First-principles data

| Compound | Space group | Theory | Remark | Result |
|---|---|---|---|---|
| Zn₂Cu₃Ca₄P₅ | P6₃/mmc | HSE06 with spin–orbit coupling | - | a-axis electrical conductivity per relaxation time σ/τ of the undoped material at 300 K 6.2e-05 ×10¹⁸ per Ω m s; a-axis electrical conductivity per relaxation time σ/τ of the undoped material at 600 K 0.049 ×10¹⁸ per Ω m s; a-axis electrical conductivity per relaxation time σ/τ of the undoped material at 900 K 0.57 ×10¹⁸ per Ω m s |
| Cu2CdSiS4 | Pmn21 | r2SCAN with spin–orbit coupling | - | 900 K conductivity-to-relaxation-time ratio (undoped) 0.00098 ×10¹⁸ per Ω m s |
| GaZnAgSe₃ | Cm | r2SCAN with spin–orbit coupling | The undoped crystal's own electrons and holes change the coefficient by 10 μV/K or more up to 10¹⁸ per cm³ at 600 K and up to 10¹⁹ at 900 K, and the second set's often at heavier doping and lower temperature too. Those values, of which some even have their sign reversed, hang on the gap, and on giving electrons and holes the same relaxation time. r2SCAN usually makes a gap too narrow. HSE06 gives these bands a gap of 1.14 eV | 600 K conductivity-to-relaxation-time ratio (undoped) 0.021 ×10¹⁸ per Ω m s; 900 K conductivity-to-relaxation-time ratio (undoped) 0.22 ×10¹⁸ per Ω m s |
| α-zirconium diiodide | - | r2SCAN with spin–orbit coupling | The undoped crystal's own electrons and holes change the coefficient by 10 μV/K or more up to 10¹⁸ per cm³ at 300 K, up to 10²⁰ at 600 K and up to 10²⁰ at 900 K, and the second set's often at heavier doping and lower temperature too. Those values, of which some even have their sign reversed, hang on the gap, and on giving electrons and holes the same relaxation time. r2SCAN usually makes a gap too narrow | electrical conductivity divided by relaxation time (undoped, third-best conducting axis, 300 K) 0.0099 ×10¹⁸ per Ω m s; electrical conductivity divided by relaxation time (undoped, third-best conducting axis, 600 K) 0.33 ×10¹⁸ per Ω m s; electrical conductivity divided by relaxation time (undoped, third-best conducting axis, 900 K) 1.1 ×10¹⁸ per Ω m s |
| BaIr4S8 | C2/m | HSE06 with spin–orbit coupling | - | 900 K conductivity-to-relaxation-time ratio (undoped) 0.00032 ×10¹⁸ per Ω m s |
| AlYSi | Cmcm | r2SCAN with spin–orbit coupling | The undoped crystal's own electrons and holes change the coefficient by 10 μV/K or more up to 10²¹ per cm³ at 300 K, up to 10²¹ at 600 K and up to 10²¹ at 900 K, and the second set's often at heavier doping and lower temperature too. Those values hang on the overlap, and on giving electrons and holes the same relaxation time. r2SCAN can close a real gap | 300 K conductivity-to-relaxation-time ratio (undoped) 370 ×10¹⁸ per Ω m s; 600 K conductivity-to-relaxation-time ratio (undoped) 370 ×10¹⁸ per Ω m s; 900 K conductivity-to-relaxation-time ratio (undoped) 370 ×10¹⁸ per Ω m s |
| Pt₄Zr₂HfSb₄ | I4̄2m | HSE06 with spin–orbit coupling | - | 600 K conductivity-to-relaxation-time ratio (undoped) 6.3e-05 ×10¹⁸ per Ω m s; 900 K conductivity-to-relaxation-time ratio (undoped) 0.0053 ×10¹⁸ per Ω m s |
| In₂GeTe | I4̄2d | r2SCAN with spin–orbit coupling | The undoped crystal's own electrons and holes change the coefficient by 10 μV/K or more up to 10¹⁸ per cm³ at 300 K, up to 10¹⁹ at 600 K and up to 10¹⁹ at 900 K, and the second set's often at heavier doping and lower temperature too. Those values, of which some even have their sign reversed, hang on the gap, and on giving electrons and holes the same relaxation time. r2SCAN usually makes a gap too narrow. HSE06 gives these bands a gap of 0.36 eV | a-axis electrical conductivity per relaxation time σ/τ of the undoped material at 300 K 0.091 ×10¹⁸ per Ω m s; a-axis electrical conductivity per relaxation time σ/τ of the undoped material at 600 K 0.57 ×10¹⁸ per Ω m s; a-axis electrical conductivity per relaxation time σ/τ of the undoped material at 900 K 1.3 ×10¹⁸ per Ω m s; σcc/τ at zero doping and T = 300 K 0.072 ×10¹⁸ per Ω m s; σcc/τ at zero doping and T = 600 K 0.46 ×10¹⁸ per Ω m s; σcc/τ at zero doping and T = 900 K 1.1 ×10¹⁸ per Ω m s |
| Sr2GeN2 | Cmce | HSE06 with spin–orbit coupling | - | 300 K conductivity-to-relaxation-time ratio (undoped) 3.6 ×10¹⁸ per Ω m s; 600 K conductivity-to-relaxation-time ratio (undoped) 7.4 ×10¹⁸ per Ω m s; 900 K conductivity-to-relaxation-time ratio (undoped) 11 ×10¹⁸ per Ω m s |
| BaCaAg2P2 | P-3m1 | r2SCAN with spin–orbit coupling | The undoped crystal's own electrons and holes change the coefficient by 10 μV/K or more up to 10¹⁹ per cm³ at 600 K and up to 10¹⁹ at 900 K, and the second set's often at heavier doping and lower temperature too. Those values hang on the gap, and on giving electrons and holes the same relaxation time. r2SCAN usually makes a gap too narrow. HSE06 gives these bands a gap of 0.55 eV | 300 K conductivity-to-relaxation-time ratio (undoped) 0.019 ×10¹⁸ per Ω m s; 600 K conductivity-to-relaxation-time ratio (undoped) 0.65 ×10¹⁸ per Ω m s; 900 K conductivity-to-relaxation-time ratio (undoped) 2.6 ×10¹⁸ per Ω m s |
| hafnium triselenide | P2₁/m | r2SCAN with spin–orbit coupling | The undoped crystal's own electrons and holes change the coefficient by 10 μV/K or more up to 10¹⁹ per cm³ at 600 K and up to 10²⁰ at 900 K, and the second set's often at heavier doping and lower temperature too. Those values, of which some even have their sign reversed, hang on the gap, and on giving electrons and holes the same relaxation time. r2SCAN usually makes a gap too narrow. HSE06 gives these bands a gap of 0.79 eV | 300 K conductivity-to-relaxation-time ratio (undoped) 0.0014 ×10¹⁸ per Ω m s; 600 K conductivity-to-relaxation-time ratio (undoped) 0.24 ×10¹⁸ per Ω m s; 900 K conductivity-to-relaxation-time ratio (undoped) 1.7 ×10¹⁸ per Ω m s |
| ScAgSrSe₃ | P2₁/m | r2SCAN with spin–orbit coupling | The undoped crystal's own electrons and holes change the coefficient by 10 μV/K or more up to 10¹⁸ per cm³ at 900 K, and the second set's often at heavier doping and lower temperature too. Those values hang on the gap, and on giving electrons and holes the same relaxation time. r2SCAN usually makes a gap too narrow. HSE06 gives these bands a gap of 1.40 eV | intrinsic σ/τ along the most conductive axis at 600 K 0.0016 ×10¹⁸ per Ω m s; intrinsic σ/τ along the most conductive axis at 900 K 0.051 ×10¹⁸ per Ω m s; undoped σ/τ along the second-best conducting axis at 600 K 0.00083 ×10¹⁸ per Ω m s; undoped σ/τ along the second-best conducting axis at 900 K 0.025 ×10¹⁸ per Ω m s; electrical conductivity divided by relaxation time (undoped, third-best conducting axis, 600 K) 0.00019 ×10¹⁸ per Ω m s; electrical conductivity divided by relaxation time (undoped, third-best conducting axis, 900 K) 0.0049 ×10¹⁸ per Ω m s |